vdW-DF2 run on rock-salt SnSb (Fm-3m) finished: electronic density of states near the Fermi level (within about 0.4 eV) = 0.613 states/eV per atom
GGA-PBEsol run on Y2Rh2Zn (Immm), Al substituting for Zn, 16.7% Al finished: electronic density of states near the Fermi level (within about 0.4 eV) = 0.540 states/eV per atom